We ran r2SCAN+rVV10 on monoclinic TlNbOBr<sub>4</sub> (C2) ((010) plane strained biaxially by +0.8%) and found that its hole conductivity effective mass (directional harmonic mean) is 0.597 m_0, its energy relative to the unstrained structure is 0.315 meV per atom and its average in-plane normal stress (+ tensile, − compressive) is 0.311 GPa.

When tetragonal ZrTiAs (I4/mmm) is calculated with r²SCAN, the ratio of absorption cross-section to particle volume for a small sphere suspended in water at wavelengths of 400 to 700 nm is 16 μm²/μm³ and the ratio of absorption cross-section to particle volume for a small sphere suspended in water at wavelengths of 700 to 1350 nm is 5.3 μm²/μm³.

When Ge2Te3 (P1) (temperature: 100) is calculated with Boltzmann equation in r2SCAN+D4, the lattice thermal conductivity (κ<sub>xx</sub> + κ<sub>yy</sub> + κ<sub>zz</sub>)/3 at 100 K (r2SCAN, BTE) is 1.32 W/m-K, the r2SCAN BTE phonon thermal conductivity κ<sub>ph</sub> in the direction of poorest heat conduction at 100 K is 0.74 W/m-K, the κ<sub>L</sub> anisotropy (max/min) at 100 K from the r²SCAN phonon BTE is 2.42, the r2SCAN Boltzmann-equation mean phonon linewidth relative to frequency at 100 K is 0.50 % and the coherence fraction κ<sub>C</sub>/(κ<sub>P</sub> + κ<sub>C</sub>) at 100 K from r2SCAN BTE calculations is 2.00 %.

When tetragonal LaNb<sub>2</sub>Ir<sub>2</sub> (I4/mmm) is calculated with r²SCAN, the density of states at the Fermi level is 0.60 per eV per atom.